Compound & Symmetry & Theory & Result \\
\hline
La$_3$Sn$_2$Ge$_2$ & Immm, orthorhombic & DFT (r2SCAN) & 5p-projected electron count per Sn site in the occupied bands 2.6; DOS-weighted average of E − E$_F$ over occupied Sn 5p states -2.28 eV; 4s-projected electron count per Ge site in the occupied bands 1.3; DOS-weighted average of E − E$_F$ over occupied Ge 4s states -8.80 eV; 4p-projected electron count per Ge site in the occupied bands 2.8; DOS-weighted average of E − E$_F$ over occupied Ge 4p states -2.99 eV \\
Ba$_4$AuIn & C2/c, monoclinic & DFT (r2SCAN) & 5p-projected electron count per In site in the occupied bands 3.4; DOS-weighted average of E − E$_F$ over occupied In 5p states -0.75 eV \\
HoNiGa & Pnma, orthorhombic & DFT (r2SCAN) & 5d-projected electron count per Ho site in the occupied bands 2.2; DOS-weighted average of E − E$_F$ over occupied Ho 5d states -2.49 eV; 3d-projected electron count per Ni site in the occupied bands 8.8; DOS-weighted average of E − E$_F$ over occupied Ni 3d states -1.89 eV; 4s-projected electron count per Ga site in the occupied bands 1.2; DOS-weighted average of E − E$_F$ over occupied Ga 4s states -6.73 eV \\
ZrPdPtZn & I$\bar{4}$m2, tetragonal & DFT (r2SCAN) & 4d-projected electron count per Zr site in the occupied bands 3.2; DOS-weighted average of E − E$_F$ over occupied Zr 4d states -3.16 eV; 4d-projected electron count per Pd site in the occupied bands 9.3; DOS-weighted average of E − E$_F$ over occupied Pd 4d states -3.89 eV; 5d-projected electron count per Pt site in the occupied bands 9.0; DOS-weighted average of E − E$_F$ over occupied Pt 5d states -4.04 eV \\
Sc$_3$ZrCo$_2$ & Pmc2$_1$, orthorhombic & DFT (r2SCAN) & 3d-projected electron count per Sc site in the occupied bands 1.9; DOS-weighted average of E − E$_F$ over occupied Sc 3d states -1.44 eV; 4d-projected electron count per Zr site in the occupied bands 3.2; DOS-weighted average of E − E$_F$ over occupied Zr 4d states -1.76 eV; 3d-projected electron count per Co site in the occupied bands 8.0; DOS-weighted average of E − E$_F$ over occupied Co 3d states -1.50 eV \\
TiVCu$_4$In$_2$ & P4/mmm, tetragonal & DFT (r2SCAN) & 3d-projected electron count per Ti site in the occupied bands 3.0; DOS-weighted average of E − E$_F$ over occupied Ti 3d states -2.13 eV; 3d-projected electron count per V site in the occupied bands 4.0; DOS-weighted average of E − E$_F$ over occupied V 3d states -1.66 eV; 3d-projected electron count per Cu site in the occupied bands 9.7; DOS-weighted average of E − E$_F$ over occupied Cu 3d states -3.72 eV \\
Pd5AlSn & P4/mmm & DFT (r2SCAN) & 5p-projected electron count per Sn site in the occupied bands 2.5; DOS-weighted average of E − E$_F$ over occupied Sn 5p states -3.11 eV \\
Hf$_4$GeAs$_7$ & Pm, monoclinic & DFT (r2SCAN) & 5d-projected electron count per Hf site in the occupied bands 3.1; DOS-weighted average of E − E$_F$ over occupied Hf 5d states -3.17 eV; 4s-projected electron count per Ge site in the occupied bands 1.4; DOS-weighted average of E − E$_F$ over occupied Ge 4s states -8.51 eV; 4p-projected electron count per Ge site in the occupied bands 2.7; 4s-projected electron count per As site in the occupied bands 1.6 \\
MgFe6Ga6 & Immm & DFT (r2SCAN) & 3d-projected electron count per Fe site in the occupied bands 6.8; DOS-weighted average of E − E$_F$ over occupied Fe 3d states -2.62 eV; 4s-projected electron count per Ga site in the occupied bands 1.3; DOS-weighted average of E − E$_F$ over occupied Ga 4s states -6.80 eV; 4p-projected electron count per Ga site in the occupied bands 2.5; DOS-weighted average of E − E$_F$ over occupied Ga 4p states -3.68 eV \\
Fe$_5$Ti$_3$O$_{12}$ & P1, triclinic & r²SCAN+U & 3d-projected electron count per Fe site in the occupied bands 6.0; DOS-weighted average of E − E$_{VBM}$ over occupied Fe 3d states -4.89 eV; 3d-projected electron count per Ti site in the occupied bands 1.9; DOS-weighted average of E − E$_{VBM}$ over occupied Ti 3d states -4.97 eV; 2p-projected electron count per O site in the occupied bands 5.1; DOS-weighted average of E − E$_{VBM}$ over occupied O 2p states -4.36 eV \\
CoZn$_7$ & Fm$\bar{3}$m, cubic & DFT (r2SCAN) & 3d-projected electron count per Co site in the occupied bands 8.1; DOS-weighted average of E − E$_F$ over occupied Co 3d states -1.84 eV; 3d-projected electron count per Zn site in the occupied bands 10; DOS-weighted average of E − E$_F$ over occupied Zn 3d states -8.04 eV \\
Pb$_2$CoTeO$_6$ & R$\bar{3}$, rhombohedral & r²SCAN+U & 6s-projected electron count per Pb site in the occupied bands 1.9; DOS-weighted average of E − E$_{VBM}$ over occupied Pb 6s states -5.56 eV; 6p-projected electron count per Pb site in the occupied bands 0.9; DOS-weighted average of E − E$_{VBM}$ over occupied Pb 6p states -3.36 eV; 3d-projected electron count per Co site in the occupied bands 7.1; DOS-weighted average of E − E$_{VBM}$ over occupied Co 3d states -2.71 eV \\
LaRh$_2$Bi & R$\bar{3}$m, rhombohedral & DFT (r2SCAN) & 5d-projected electron count per La site in the occupied bands 2.0; DOS-weighted average of E − E$_F$ over occupied La 5d states -2.70 eV; 4f-projected electron count per La site in the occupied bands 0.2; DOS-weighted average of E − E$_F$ over occupied La 4f states -1.82 eV; 4d-projected electron count per Rh site in the occupied bands 8.5; DOS-weighted average of E − E$_F$ over occupied Rh 4d states -2.24 eV \\
C$_{12}$H$_{16}$O$_6$ & P$\bar{1}$, triclinic & r²SCAN+rVV10 & 2p-projected electron count per C site in the occupied bands 2.6; DOS-weighted average of E − E$_{VBM}$ over occupied C 2p states -4.29 eV; 1s-projected electron count per H site in the occupied bands 0.7; DOS-weighted average of E − E$_{VBM}$ over occupied H 1s states -4.34 eV; 2p-projected electron count per O site in the occupied bands 4.4; DOS-weighted average of E − E$_{VBM}$ over occupied O 2p states -3.23 eV \\
Y$_6$SbAs$_3$P$_2$ & C2/m, monoclinic & DFT (r2SCAN) & 4d-projected electron count per Y site in the occupied bands 1.9; 5s-projected electron count per Sb site in the occupied bands 1.5; DOS-weighted average of E − E$_F$ over occupied Sb 5s states -9.03 eV; 5p-projected electron count per Sb site in the occupied bands 3.9; DOS-weighted average of E − E$_F$ over occupied Sb 5p states -2.07 eV; 4s-projected electron count per As site in the occupied bands 1.5 \\
ZnF$_3$ & Pm$\bar{3}$m, cubic & DFT (r2SCAN) & 3d-projected electron count per Zn site in the occupied bands 9.6; DOS-weighted average of E − E$_F$ over occupied Zn 3d states -4.64 eV; 2p-projected electron count per F site in the occupied bands 5.6; DOS-weighted average of E − E$_F$ over occupied F 2p states -1.72 eV \\
Cs$_3$Na$_2$CuAs$_2$ & P6$_3$/mmc, hexagonal & r²SCAN+rVV10 & 5p-projected electron count per Cs site in the occupied bands 5.9; DOS-weighted average of E − E$_{VBM}$ over occupied Cs 5p states -9.63 eV; 3d-projected electron count per Cu site in the occupied bands 9.8; DOS-weighted average of E − E$_{VBM}$ over occupied Cu 3d states -2.04 eV; 4s-projected electron count per As site in the occupied bands 1.8; DOS-weighted average of E − E$_{VBM}$ over occupied As 4s states -9.27 eV \\
Ra$_2$LaPtO$_6$ & Fm$\bar{3}$m, cubic & DFT (r2SCAN) & 5d-projected electron count per La site in the occupied bands 1.5; DOS-weighted average of E − E$_F$ over occupied La 5d states -3.19 eV; 4f-projected electron count per La site in the occupied bands 0.3; DOS-weighted average of E − E$_F$ over occupied La 4f states -2.05 eV; 5d-projected electron count per Pt site in the occupied bands 7.3; DOS-weighted average of E − E$_F$ over occupied Pt 5d states -4.28 eV \\
AgTe4Se7 & Cm & r²SCAN+rVV10 & 4p-projected electron count per Se site in the occupied bands 4.4; DOS-weighted average of E − E$_F$ over occupied Se 4p states -3.28 eV \\
In$_2$O(AsO$_4$) & P$\bar{1}$, triclinic & DFT (r2SCAN) & 5s-projected electron count per In site in the occupied bands 0.7; DOS-weighted average of E − E$_{VBM}$ over occupied In 5s states -4.62 eV; 5p-projected electron count per In site in the occupied bands 0.8; DOS-weighted average of E − E$_{VBM}$ over occupied In 5p states -3.63 eV; 4s-projected electron count per As site in the occupied bands 0.6; DOS-weighted average of E − E$_{VBM}$ over occupied As 4s states -9.62 eV \\
C$_{12}$H$_{12}$ClCuN$_4$O$_4$S$_4$ & P$\bar{1}$, triclinic & r²SCAN+rVV10 & 2p-projected electron count per N site in the occupied bands 3.7; DOS-weighted average of E − E$_{VBM}$ over occupied N 2p states -4.97 eV; 1s-projected electron count per H site in the occupied bands 0.6; DOS-weighted average of E − E$_{VBM}$ over occupied H 1s states -5.68 eV; 3p-projected electron count per S site in the occupied bands 3.7; DOS-weighted average of E − E$_{VBM}$ over occupied S 3p states -3.54 eV \\
La4NiGa & P21/m & DFT (r2SCAN) & 5d-projected electron count per La site in the occupied bands 2.2; DOS-weighted average of E − E$_F$ over occupied La 5d states -1.35 eV; 4f-projected electron count per La site in the occupied bands 0.1; DOS-weighted average of E − E$_F$ over occupied La 4f states -1.12 eV; 3d-projected electron count per Ni site in the occupied bands 8.8; DOS-weighted average of E − E$_F$ over occupied Ni 3d states -2.20 eV \\
Nb4SnC2N & P-6m2 & DFT (r2SCAN) & 4d-projected electron count per Nb site in the occupied bands 3.7; DOS-weighted average of E − E$_F$ over occupied Nb 4d states -3.60 eV; 5s-projected electron count per Sn site in the occupied bands 1.4; DOS-weighted average of E − E$_F$ over occupied Sn 5s states -8.04 eV; 5p-projected electron count per Sn site in the occupied bands 2.6; DOS-weighted average of E − E$_F$ over occupied Sn 5p states -3.94 eV \\
La$_3$Pd$_2$Cu$_9$ & Immm, orthorhombic & DFT (r2SCAN) & 3d-projected electron count per Cu site in the occupied bands 9.7; DOS-weighted average of E − E$_F$ over occupied Cu 3d states -3.00 eV \\
Mg$_4$Au$_2$Sn & R$\bar{3}$m, rhombohedral & DFT (r2SCAN) & 5d-projected electron count per Au site in the occupied bands 9.8; DOS-weighted average of E − E$_F$ over occupied Au 5d states -5.16 eV; 5s-projected electron count per Sn site in the occupied bands 1.8; DOS-weighted average of E − E$_F$ over occupied Sn 5s states -7.47 eV; 5p-projected electron count per Sn site in the occupied bands 4.0; DOS-weighted average of E − E$_F$ over occupied Sn 5p states -2.90 eV \\
C$_{12}$H$_{13}$CdI$_2$N$_5$ & P$\bar{1}$, triclinic & r²SCAN+rVV10 & 1s-projected electron count per H site in the occupied bands 0.7; DOS-weighted average of E − E$_{VBM}$ over occupied H 1s states -5.93 eV; 5p-projected electron count per I site in the occupied bands 5.6; DOS-weighted average of E − E$_{VBM}$ over occupied I 5p states -0.75 eV \\
CoCrO4·H2O & C2/c & r²SCAN+U & 3d-projected electron count per Co site in the occupied bands 7.1; DOS-weighted average of E − E$_{VBM}$ over occupied Co 3d states -2.50 eV; 3d-projected electron count per Cr site in the occupied bands 3.9; DOS-weighted average of E − E$_{VBM}$ over occupied Cr 3d states -4.38 eV; 2p-projected electron count per O site in the occupied bands 4.8; DOS-weighted average of E − E$_{VBM}$ over occupied O 2p states -3.40 eV \\
CrMnFe & P$\bar{3}$m1, trigonal & DFT (r2SCAN) & 3d-projected electron count per Cr site in the occupied bands 5.1; DOS-weighted average of E − E$_F$ over occupied Cr 3d states -2.50 eV; 3d-projected electron count per Mn site in the occupied bands 5.7; DOS-weighted average of E − E$_F$ over occupied Mn 3d states -2.60 eV; 3d-projected electron count per Fe site in the occupied bands 6.8; DOS-weighted average of E − E$_F$ over occupied Fe 3d states -2.30 eV \\
In$_2$GeSe & I$\bar{4}$2d, tetragonal & r²SCAN+rVV10 & 5s-projected electron count per In site in the occupied bands 1.1; DOS-weighted average of E − E$_{VBM}$ over occupied In 5s states -5.40 eV; 5p-projected electron count per In site in the occupied bands 1.6; 4s-projected electron count per Ge site in the occupied bands 1.3; DOS-weighted average of E − E$_{VBM}$ over occupied Ge 4s states -8.11 eV; 4p-projected electron count per Ge site in the occupied bands 3.1 \\
C10H17IO5 & P21 & r²SCAN+rVV10 & 2p-projected electron count per C site in the occupied bands 2.7; DOS-weighted average of E − E$_{VBM}$ over occupied C 2p states -4.96 eV; 1s-projected electron count per H site in the occupied bands 0.7; DOS-weighted average of E − E$_{VBM}$ over occupied H 1s states -4.89 eV; 2p-projected electron count per O site in the occupied bands 4.5; DOS-weighted average of E − E$_{VBM}$ over occupied O 2p states -3.57 eV \\
MgPt6Zn & P4/mmm & DFT (r2SCAN) & 5d-projected electron count per Pt site in the occupied bands 9.1; DOS-weighted average of E − E$_F$ over occupied Pt 5d states -3.34 eV; 3d-projected electron count per Zn site in the occupied bands 10; DOS-weighted average of E − E$_F$ over occupied Zn 3d states -7.15 eV \\
La$_4$PdGe$_2$ & I$\bar{4}$2d, tetragonal & DFT (r2SCAN) & 5d-projected electron count per La site in the occupied bands 2.0; DOS-weighted average of E − E$_F$ over occupied La 5d states -1.82 eV; 4f-projected electron count per La site in the occupied bands 0.2; DOS-weighted average of E − E$_F$ over occupied La 4f states -1.51 eV; 4d-projected electron count per Pd site in the occupied bands 9.2; DOS-weighted average of E − E$_F$ over occupied Pd 4d states -3.41 eV \\